{"compound": "monoclinic La4AgIn", "space_group": "P21/m, no. 11", "method": "r²SCAN", "C44 [GPa]": 16.8, "C55 [GPa]": 11.8, "C66 [GPa]": 15.4, "C15 [GPa]": 3.5, "C25 [GPa]": 2.4, "C35 [GPa]": -4.6}